DFT results

When LiNbO3-type ZnSnO<sub>3</sub> (space group R3c) is calculated with DFT (PBE), the cell volume V (hexagonal axes) is 357.4 Å³ and the number of formula units Z is 6.

When Nb<sub>3</sub>CN<sub>2</sub> (space group Pmmn) is calculated with MACE-MPA-0 (machine-learned potential), the unit-cell volume is 134.0 Å³, the number of formula units Z is 2 and the volume per atom is 11.17 Å³.

We ran r2SCAN meta-GGA on SrPtAl<sub>2</sub>Si (space group I4mm) and found that its unit-cell volume is 196.3 Å³ and its number of formula units Z is 2.

We ran HSE06 hybrid DFT on FeB-type ZrSi and found that its unit cell volume (8 atoms) is 139.9 Å³ and its volume per atom is 17.49 Å³.

When Cs<sub>3</sub>InNb<sub>4</sub>W<sub>4</sub>O<sub>24</sub> (space group P1) is calculated with r2SCAN+U, the volume of the unit cell is 1135 Å³ and the number of atoms in the cell is 72.

We ran PET-MAD-S 1.6 (machine-learned potential) on TiMo<sub>2</sub>Ru (space group Immm) and found that its unit cell volume (8 atoms) is 121.9 Å³.

When ScV<sub>2</sub>Al<sub>20</sub> (space group Fd-3m) is calculated with BEEF-vdW, the unit cell volume is 2990 Å³ and the number of formula units Z is 8.

We ran DFT (PBEsol) on SnSiO<sub>4</sub> (space group F-43m) and found that its volume of the unit cell is 537.7 Å³ and its number of formula units Z is 4.

When MgHfCl<sub>6</sub> (space group P-31c) is calculated with r2SCAN+rVV10, the unit cell volume is 402.2 Å³ and the number of atoms in the cell is 16.

When Cs2CePd3S6 (space group Fmmm) is calculated with r2SCAN+rVV10, the unit cell volume (96 atoms) is 2518 Å³.

When VPd<sub>3</sub> (space group Fmmm) is calculated with PET-OMat-S (machine-learned potential), the conventional cell volume (Z = 4) is 233.9 Å³.

When Mo<sub>4</sub>TcGeB<sub>2</sub> (space group I4/mcm) is calculated with r2SCAN meta-GGA, the unit cell volume (Z = 4) is 405.4 Å³.

We ran HSE06+D3 on HfZrSSe<sub>3</sub> (space group Cm) and found that its unit-cell volume is 301.6 Å³ and its number of formula units Z is 2.

When ordered In<sub>0.6</sub>Al<sub>0.4</sub>P (space group I-4m2) is calculated with r2SCAN+D3(BJ)-ATM, the unit-cell volume is 465.9 Å³ and the number of atoms in the cell is 20.

We ran SG4 on MgScRhPt (space group F-43m) and found that its unit cell volume (Z = 4) is 252.6 Å³.

We ran DFT (PBEsol) on NiHgO<sub>2</sub> (space group P2<sub>1</sub>/c) and found that its unit cell volume (Z = 2) is 101.4 Å³ and its volume per atom is 12.67 Å³.

When La<sub>2</sub>Mo<sub>2</sub>C<sub>3</sub> (space group C2/m) is calculated with r2SCAN meta-GGA, the unit cell volume (14 atoms) is 231.7 Å³.

When ordered Cd<sub>0.2</sub>Zn<sub>0.8</sub>Cl<sub>2</sub> (space group R-3m) is calculated with r2SCAN+rVV10, the conventional cell volume (hexagonal axes, 45 atoms) is 974.2 Å³.

When Be4FeSn (space group F-43m) is calculated with AM05, the unit cell volume (24 atoms) is 236.3 Å³.

When RbBaTaS<sub>4</sub> (space group Pnma) is calculated with r2SCAN+rVV10, the cell volume V is 816.8 Å³ and the number of formula units Z is 4.

We ran DFT (PBE) on PrIr2O6 (space group P-31m) and found that its cell volume V (9 atoms) is 123.7 Å³.

When cubic ZrN is calculated with r2SCAN meta-GGA, the volume of the conventional unit cell (8 atoms) is 96.22 Å³ and the volume per atom is 12.03 Å³.

When HfMnRhGe (space group F-43m) is calculated with BLYP, the unit cell volume is 248.4 Å³, the number of atoms in the cell is 16 and the volume per atom is 15.53 Å³.

When TiMoO4F2 (space group Pc) is calculated with r2SCAN+rVV10, the volume of the unit cell (16 atoms) is 201.6 Å³.

We ran r2SCAN meta-GGA on ThCo3B2 (space group P6/mmm) and found that its conventional cell volume is 67.80 Å³, its number of atoms in the cell is 6 and its volume per atom is 11.30 Å³.

We ran PET-OMat-S (machine-learned potential) on Y3SnC (space group Pm-3m) and found that its unit cell volume (Z = 1) is 116.7 Å³ and its volume per atom is 23.34 Å³.

We ran DFT (PBE) on SrGa2H2 (space group P-3m1) and found that its cell volume (5 atoms) is 80.41 Å³.

When orthorhombic TiPd martensite is calculated with SevenNet-l3i5 (machine-learned potential), the unit cell volume is 63.22 Å³ and the number of atoms in the cell is 4.

When SrCrF<sub>6</sub> (space group C2/m) is calculated with r2SCAN+U, the cell volume (Z = 2) is 200.0 Å³ and the volume per atom is 12.50 Å³.

We ran DFT-LDA on PbZnSSe (space group P4/mmm) and found that its volume of the conventional unit cell is 85.90 Å³ and its number of formula units Z is 1.

We ran r2SCAN meta-GGA on Na3Au2O4F (space group C2/m) and found that its cell volume V (40 atoms) is 529.2 Å³ and its volume per atom is 13.23 Å³.

When BaCu2O2 (space group I41/amd) is calculated with PBE0, the conventional cell volume (20 atoms) is 332.4 Å³.